Computed values

crystal, space group, system, method, remark, result, experimental value
IrCo4Pt2, R3m, -, MACE-MPA-0 (machine-learned potential), -, G_VRH 113.7 GPa; Young's modulus E in the Hill approximation 294.9 GPa; elastic modulus C11 450.0 GPa; elastic modulus C12 178.9 GPa; elastic modulus C13 137.7 GPa; elastic modulus C33 390.3 GPa, -
cubic indium arsenide, F-43m, (110) slab, r2SCAN+rVV10, -, surface ionisation energy 5.10 eV, "surface ionisation energy 5.31 eV (single crystal, (110) face, 2.5e+15 carriers per cm³, 300 K, photoelectric emission)"
WMoRu5Ag, Amm2, "+2.4% biaxial strain in the (001) plane, other dimensions held", r²SCAN, -, mean nearest-neighbor separation 2.698 Å; shortest Ru nearest-neighbour distance 2.639 Å; longest Ru bond length in the first coordination shell 2.886 Å, -
KPbAcO3, P2_1/m, -, r2SCAN+rVV10, -, "density-of-states mass of conduction electrons 0.44 m₀; conduction-band effective DOS at 300 K 7.3e+18 cm^-3; energy distance from the lowest conduction band to the next 0.90 eV; hole mass 2.7 m₀; m*_DOS,h 4.9 m₀; effective valence band density of states (300 K) 2.7e+20 cm^-3", -
LiRhPd3Zn3, R-3m, (10-11) slab, r²SCAN, -, r²SCAN adsorption energy E_ads of molecularly adsorbed CH4 -0.15 eV, -
AuScSnSeS2, Cmcm, -, HSE, -, theoretical band-gap energy 0.75 eV, -
PmPdSb, F-43m, -, HSE, 4f levels left out, theoretical band-gap energy 0.46 eV, -
CaYCo4Ge4, P4/mmm, -, r²SCAN, -, "CIELAB lightness 71; a* (CIELAB colour) 2; yellowness (b*) -3; CIE 1976 a,b chroma 4", -